Simulation summary

Compound; Symmetry; Method; Remark; Result; measured
NbP; P-6m2; r2SCAN meta-GGA; -; "CV at 50 K 4.2 J/(mol K); CV at 100 K 18.2 J/(mol K); CV at 200 K 36.2 J/(mol K); CV at 298 K 42.8 J/(mol K); CV at 600 K 48.0 J/(mol K); CV at 1000 K 49.2 J/(mol K)"; -
Mo7Cr; R-3m, rhombohedral; r2SCAN meta-GGA; -; "energy above the hull (EAH) 63 meV atom⁻¹; E_coh 5.30 eV atom⁻¹; DOS at the Fermi level 0.41 per eV per atom; Sommerfeld constant without mass enhancement 7.76 mJ/(mol K²); density 9.82 g cm⁻³"; -
Au3Sb2; R-3m, rhombohedral; r2SCAN meta-GGA; -; "energy above the hull (EAH) 33 meV atom⁻¹; E_coh 3.07 eV atom⁻¹; DOS at the Fermi level 0.42 per eV per atom; Sommerfeld constant without mass enhancement 4.90 mJ/(mol K²); density 12.35 g cm⁻³; heat of formation with spin-orbit effects included 0.000 eV atom⁻¹"; -
Fe59Co18Nb16P7 glass; -; r2SCAN meta-GGA; a learned potential made the glass; "vibrational contribution to the entropy at 300 K 3.60 k_B per atom; ZPE 36.5 meV atom⁻¹"; -
A15 Mo3Ir; -; PET-OMAD-S (machine-learned potential); -; "mean linear expansion coefficient α at 300 K 7.212 ppm/K; overall Grueneisen parameter (T = 300 K) 2.326; molar heat capacity at constant pressure and 300 K 96.24 J/(mol K); S at 298.15 K 139.44 J/(mol K)"; -
ordered ZnGa1.5Al0.5; P21/m, monoclinic; r2SCAN meta-GGA; -; "energy above the hull (EAH) 70 meV atom⁻¹; E_coh 2.44 eV atom⁻¹; DOS at the Fermi level 0.22 per eV per atom; Sommerfeld constant without mass enhancement 1.56 mJ/(mol K²); density 5.63 g cm⁻³"; -
PdGeTe; P213; r2SCAN meta-GGA; -; "energy above the hull (EAH) 44 meV atom⁻¹; E_coh 3.71 eV atom⁻¹; DOS at the Fermi level 0.22 per eV per atom; Sommerfeld constant without mass enhancement 1.59 mJ/(mol K²); density 8.04 g cm⁻³; heat of formation with spin-orbit effects included -0.285 eV atom⁻¹"; -
PbTiO3; R-3; r2SCAN+rVV10, harmonic, at constant volume; -; harmonic phonon specific heat Cph at 298 K using the r2SCAN functional 98.5 J/(mol K); PbTiO3 (P4mm): heat capacity = 104.4 J/(mol K) (298 K)